According to r²SCAN, NaBa<sub>3</sub>IrO<sub>6</sub> (R-3c, No. 167) has a field gradient Vzz (Na) of -1.78 ×10²¹ V/m², a field gradient's asymmetry (Na) of 0.19, a quadrupole coupling size (Na) of 4.47 MHz, a highest NQR line (Na) of 2.25 MHz, a field gradient Vzz (Ba) of -13.7 ×10²¹ V/m² and a field gradient's asymmetry (Ba) of 0.75.
According to r²SCAN, V<sub>6</sub>W<sub>5</sub>Al (Cmmm, No. 65) has a field gradient Vzz (Al) of -0.13 ×10²¹ V/m², a field gradient's asymmetry (Al) of 0.97, a quadrupole coupling size (Al) of 0.472 MHz and a highest NQR line (Al) of 0.126 MHz.
At the r²SCAN level, NdPd2As2 (I4/mmm) shows a field gradient Vzz (As) of 14.8 ×10²¹ V/m², a field gradient's asymmetry (As) of 0.00, a quadrupole coupling size (As) of 111 MHz and a highest NQR line (As) of 55.7 MHz.
According to r²SCAN, Pt<sub>3</sub>AgZn<sub>4</sub> (Pmmm, No. 47) has a field gradient Vzz (Ag) of 1.52 ×10²¹ V/m².
According to r²SCAN+rVV10, C6H6Cl2CuN4 (P-1) has a field gradient Vzz (Cu) of -10.7 ×10²¹ V/m², a field gradient's asymmetry (Cu) of 0.18, a quadrupole coupling size (Cu) of 57.0 MHz and a highest NQR line (Cu) of 28.6 MHz.
At the r²SCAN+rVV10 level, TlCaCdBr<sub>5</sub> (C2/c, No. 15) shows a field gradient Vzz (Tl) of 13.5 ×10²¹ V/m², a field gradient's asymmetry (Tl) of 0.00, a field gradient Vzz (Ca) of -2.07 ×10²¹ V/m², a field gradient's asymmetry (Ca) of 0.12, a quadrupole coupling size (Ca) of 2.04 MHz and a highest NQR line (Ca) of 0.437 MHz.
According to r²SCAN, YbCuGe (P6<sub>3</sub>/mmc, No. 194) has a field gradient Vzz (Cu) of 5.36 ×10²¹ V/m², a field gradient's asymmetry (Cu) of 0.01, a quadrupole coupling size (Cu) of 28.5 MHz, a highest NQR line (Cu) of 14.3 MHz, a field gradient Vzz (Ge) of 2.30 ×10²¹ V/m² and a field gradient's asymmetry (Ge) of 0.03.
According to r²SCAN, RbTlAs<sub>2</sub>O<sub>6</sub> (C2/c, No. 15) has a field gradient Vzz (As) of -19.6 ×10²¹ V/m², a field gradient's asymmetry (As) of 0.47, a quadrupole coupling size (As) of 147 MHz and a highest NQR line (As) of 76.4 MHz.
According to r²SCAN+rVV10, Tl3CrSe3 (P21/m) has a field gradient Vzz (Cr) of -1.03 ×10²¹ V/m², a field gradient's asymmetry (Cr) of 0.83, a quadrupole coupling size (Cr) of 3.75 MHz and a highest NQR line (Cr) of 2.08 MHz.
According to r²SCAN+rVV10, NiPtBi<sub>4</sub> (P2<sub>1</sub>/c, No. 14) has a field gradient Vzz (Ni) of -2.20 ×10²¹ V/m², a field gradient's asymmetry (Ni) of 0.17, a quadrupole coupling size (Ni) of 8.61 MHz and a highest NQR line (Ni) of 4.32 MHz.
According to r²SCAN, Sr2Ir3PtAs4 (P-4m2) has a field gradient Vzz (Sr) of 0.37 ×10²¹ V/m², a field gradient's asymmetry (Sr) of 0.71, a quadrupole coupling size (Sr) of 2.74 MHz and a highest NQR line (Sr) of 0.438 MHz.
At the r²SCAN level, ScHfAu<sub>2</sub>Ga<sub>2</sub> (P-6m2, No. 187) shows a field gradient Vzz (Sc) of -1.55 ×10²¹ V/m², a field gradient's asymmetry (Sc) of 0.00, a quadrupole coupling size (Sc) of 8.25 MHz, a highest NQR line (Sc) of 1.77 MHz, a field gradient Vzz (Hf) of -9.61 ×10²¹ V/m² and a field gradient's asymmetry (Hf) of 0.00.
At the r²SCAN level, TiTaSnC (P-6m2) shows a field gradient Vzz (Ti) of 1.60 ×10²¹ V/m², a field gradient's asymmetry (Ti) of 0.00, a quadrupole coupling size (Ti) of 9.57 MHz, a highest NQR line (Ti) of 2.05 MHz, a field gradient Vzz (Ta) of 8.92 ×10²¹ V/m² and a field gradient's asymmetry (Ta) of 0.00.
According to r²SCAN, AgZn<sub>2</sub>GaAl (P2<sub>1</sub>/m, No. 11) has a field gradient Vzz (Al) of 0.31 ×10²¹ V/m², a field gradient's asymmetry (Al) of 0.77, a quadrupole coupling size (Al) of 1.10 MHz and a highest NQR line (Al) of 0.303 MHz.
According to r²SCAN+rVV10, C14H30CuN8O2S2 (P-1) has a field gradient Vzz (Cu) of -3.85 ×10²¹ V/m², a field gradient's asymmetry (Cu) of 0.26, a quadrupole coupling size (Cu) of 20.5 MHz, a highest NQR line (Cu) of 10.4 MHz, a field gradient Vzz (O) of 15.8 ×10²¹ V/m² and a field gradient's asymmetry (O) of 0.98.
According to r²SCAN, KMg<sub>6</sub>(P<sub>3</sub>O<sub>10</sub>)(P<sub>2</sub>O<sub>7</sub>)<sub>2</sub> (P2<sub>1</sub>/m, No. 11) has a field gradient Vzz (K) of -1.62 ×10²¹ V/m², a field gradient's asymmetry (K) of 0.20, a quadrupole coupling size (K) of 2.35 MHz and a highest NQR line (K) of 1.19 MHz.